Computed values

HfNbC2 in P-6m2
functional: r2SCAN
cell volume: 47.06 Å³
number of formula units Z: 1

Ga7N5P2 in R3m
functional: GFN1-xTB (tight binding)
cell volume (hexagonal axes, 42 atoms): 666.7 Å³

Heusler Fe2TiGe
functional: PBE
cell volume: 193.4 Å³
number of formula units Z: 4

GaB5N5Sb in P3m1
functional: rev-vdW-DF2
cell volume (Z = 1): 121.5 Å³
volume per atom: 10.12 Å³

MoNbCo4 in F-43m
functional: PBEsol
cell volume: 285.0 Å³
number of atoms in the cell: 24

LiInTe2 in P-4m2
functional: r2SCAN+rVV10
cell volume (4 atoms): 129.7 Å³
volume per atom: 32.42 Å³

ScTiNi4 in F-43m
functional: HSE03
cell volume: 308.5 Å³
number of formula units Z: 4

InGa3Sb2P6 in P-4m2
functional: PBEsol
cell volume: 286.9 Å³
number of atoms in the cell: 12

LaAuAl2 in C2/m
functional: r2SCAN
cell volume: 181.2 Å³
number of formula units Z: 2
volume per atom: 22.65 Å³

Ni2Sc2O7 in Fd-3m
functional: r2SCAN+U
cell volume: 844.8 Å³
number of atoms in the cell: 88
volume per atom: 9.600 Å³

K3RbI4 in Cmmm
functional: r2SCAN
cell volume: 738.1 Å³
number of formula units Z: 2

In2Ga2P2SbAs in P2
functional: PET-OMAD-S (machine-learned potential)
cell volume: 203.0 Å³
number of atoms in the cell: 8
volume per atom: 25.38 Å³

ScInO3 in P63/mmc
functional: PBEsol
cell volume (Z = 2): 128.2 Å³

NaCl-type RbI
functional: PBEsol
cell volume: 387.9 Å³
number of formula units Z: 4

La3Ni2Al7 in R-3m
functional: r2SCAN
cell volume (hexagonal axes, Z = 3): 703.4 Å³

Mg2PbGe3Sn2Se8 in C2/m
functional: PBEsol
cell volume (32 atoms): 747.8 Å³
volume per atom: 23.37 Å³

La2AlP3 in Pnma
functional: r2SCAN
cell volume: 566.4 Å³
number of atoms in the cell: 24

PtSi in P213
functional: PBEsol
cell volume (Z = 4): 118.2 Å³

B2 RuGa in Pm-3m
functional: optB88-vdW
cell volume (Z = 1): 28.23 Å³
volume per atom: 14.12 Å³

BiVO2(SeO3)2 in P21/c
functional: revPBE
remark: it relaxed far from the starting structure
cell volume: 1912 Å³
number of atoms in the cell: 96

NbWIr6 in P-6m2
functional: r2SCAN
cell volume (Z = 1): 117.0 Å³

Na3YBr6 in R-3
functional: r2SCAN+rVV10
cell volume (hexagonal axes): 908.1 Å³
number of atoms in the cell: 30

CsRbBr6 in P21/m
functional: r2SCAN
cell volume: 611.7 Å³
number of formula units Z: 2
volume per atom: 38.23 Å³

HfTi3Si2Ge2 in Fmmm
functional: PBE
cell volume: 519.5 Å³
number of atoms in the cell: 32
volume per atom: 16.24 Å³